1. CoPd3 (No. 129): DFT-r2SCAN elastic constant C13 175.8 GPa, elastic constant C33 231.2 GPa, elastic constant C44 84.40 GPa, largest spin moment on one atom 2.152 μB, Poisson's ratio (Hill average) 0.360, longitudinal speed of sound in a polycrystal 4.819 km/s [measured: CoPd3 (phase not stated): ordered moment = 2 μB (for Co, neutron diffraction)]
2. InScZnO4 (No. 160): DFT-PBEsol elastic constant C13 96.17 GPa, elastic constant C33 227.2 GPa, elastic constant C44 51.86 GPa, Poisson's ratio (Hill average) 0.347, longitudinal speed of sound in a polycrystal 6.448 km/s, transverse speed of sound in a polycrystal 3.118 km/s
3. Co3PtNi2 (No. 156): DFT-PBEsol elastic constant C13 127.3 GPa, elastic constant C33 434.3 GPa, elastic constant C44 98.08 GPa, largest spin moment on one atom 1.814 μB, Poisson's ratio (Hill average) 0.286, longitudinal speed of sound in a polycrystal 5.806 km/s
4. Ni4Ag5 (No. 139): DFT-r2SCAN elastic constant C13 111.3 GPa, elastic constant C33 170.4 GPa, elastic constant C44 65.08 GPa, largest spin moment on one atom 0.644 μB, Poisson's ratio (Hill average) 0.346, longitudinal speed of sound in a polycrystal 4.323 km/s